Computed values

Ba3IrZn (space group P21/m)
functional: r²SCAN+rVV10
wavelength (dip in reflectance): 650 nm
reflectance (dip in reflectance): 42 %

amorphous Te0.58Si0.31In0.11
functional: r²SCAN with HSE06's shift
remark: a learned potential made the glass; this method failed a lab check: Tauc gap, between like materials
computed Tauc gap: 1.118 eV

La3NS3 (space group Pnma, orthorhombic), at 600 K
functional: r2SCAN meta-GGA
lattice thermal conductivity (a): 0.76 W/(m K)
lattice thermal conductivity (b): 1.8 W/(m K)
lattice thermal conductivity (c): 0.80 W/(m K)

CoCuSb2 (space group P-3m1)
functional: r2SCAN meta-GGA
spin polarisation at Fermi level: -18 %

C18H15FO (space group Pc)
functional: r²SCAN+rVV10
field gradient Vzz (O): -19.3 ×10²¹ V/m²
field gradient's asymmetry (O): 0.90
quadrupole coupling size (O): 12.0 MHz
highest NQR line (O): 3.22 MHz
field gradient Vzz (F): 28.2 ×10²¹ V/m²
field gradient's asymmetry (F): 0.02

C13H11BF2N2O (space group P-1, triclinic)
functional: r²SCAN+rVV10
energy of formation: -0.36 eV/atom

PdAg2Au2 (space group P-1, triclinic)
functional: r2SCAN meta-GGA
resistivity times mean free path along worst axis: 14.4 ×10⁻¹⁶ Ω m²

La2MnC2 (space group C2/m, monoclinic)
functional: r2SCAN meta-GGA
states at the Fermi level per eV per atom of its element (La 5d): 0.35
states at the Fermi level per eV per atom of its element (La 4f): 0.047
states at the Fermi level per eV per atom of its element (Mn 3d): 0.59
states at the Fermi level per eV per atom of its element (C 2p): 0.13

Cs2HfCl5I (space group I4mm, tetragonal)
functional: DFT-LDA
remark: doubtful: it includes the strain energy of another functional's geometry
energy of formation: -2.11 eV/atom

Ba6P2NS (space group P21/c)
functional: r²SCAN+rVV10
plasma frequency: 0.85 eV
rms Fermi velocity: 1.92 ×10⁵ m/s
resistivity times mean free path: 138 ×10⁻¹⁶ Ω m²
lowest plasma frequency: 0.77 eV
highest plasma frequency: 0.99 eV
resistivity times mean free path along best axis: 107 ×10⁻¹⁶ Ω m²

VMoS4 (space group Amm2, orthorhombic), on the lattice of WMoS4
functional: TASK
computed band gap: 0.00 eV

ErReB4 (space group Pbam, orthorhombic)
functional: r2SCAN meta-GGA
elastic constant (C11): 526 GPa
elastic constant (C12): 113 GPa
elastic constant (C13): 110 GPa
elastic constant (C22): 526 GPa
elastic constant (C23): 115 GPa
elastic constant (C33): 485 GPa

K3Ag3As2 (space group R-3m), Ba on K's site, site 6c at 0 0 0.41, in the growth that favours it most
functional: r²SCAN+rVV10 with HSE06 band edges
formation energy with Fermi level in mid gap: 0.31 eV

Rh3Cd2Sb (space group P-3m1, trigonal)
functional: r2SCAN meta-GGA
lowest optical phonon at the zone centre (negative if imaginary): 82.71 cm⁻¹

CuCoP2O7 (space group P1, triclinic)
functional: r²SCAN+U
hole mass (at 29° from the normal to the ac plane): 4.4 m_e
hole mass (at 26° from a): 10 m_e
hole mass (at 9° from the normal to the ab plane): 19 m_e

HfIr2Pd (space group P4/mmm, tetragonal)
functional: r2SCAN meta-GGA
elastic constant (C11): 411 GPa
elastic constant (C12): 172 GPa
elastic constant (C13): 205 GPa
elastic constant (C33): 386 GPa
elastic constant (C44): 181 GPa
elastic constant (C66): 174 GPa

Ni3Ga4 (space group Ia-3d, cubic)
functional: r2SCAN meta-GGA
unscreened plasma energy of free electrons: 3.50 eV
lowest plasmon: 15.28 eV
plasmonic quality −ε1/ε2 at 633 nm: 0.20
sunlight absorbed by an opaque piece: 42 %
daylight through a 10 nm film: 34 %
mean interband ε2 from 800 to 2500 nm: 37

SrCu4F12 (space group Im-3, cubic)
functional: r2SCAN meta-GGA
quadrupole coupling size (Cu): 76.1 MHz
highest NQR line (Cu): 38.0 MHz
field gradient Vzz (F): 18.6 ×10²¹ V/m²
field gradient's asymmetry (F): 0.11

Sc2ZrGa2 (space group P4/mbm, tetragonal)
functional: r2SCAN meta-GGA
mean spins with what they induce (Zr): 1.93 μB

alpha-CdSO4
functional: r²SCAN+rVV10
bulk modulus: 80 GPa

Y2HfZrP4 (space group P2/m, monoclinic)
functional: r2SCAN meta-GGA
field gradient Vzz (Hf): -3.37 ×10²¹ V/m²
field gradient's asymmetry (Hf): 0.05
quadrupole coupling size (Hf): 274 MHz
highest NQR line (Hf): 58.8 MHz
field gradient Vzz (Zr): -1.54 ×10²¹ V/m²
field gradient's asymmetry (Zr): 0.07

PdGeAs4 (space group P21/c, monoclinic)
functional: r2SCAN meta-GGA
colour CIELAB (L*): 81
colour CIELAB (a*): 0.00
colour CIELAB (b*): 0.00
colour CIELAB (C*): 0.00

TaPt5Cu2 (space group I4/mmm, tetragonal)
functional: r2SCAN meta-GGA
wavelength (dip in reflectance): 520 nm
reflectance (dip in reflectance): 57 %

Au4NiCd (space group P4/mmm, tetragonal)
functional: DFT (PBEsol)
density of states within about 0.2 eV of the Fermi level: 0.414 states/eV per atom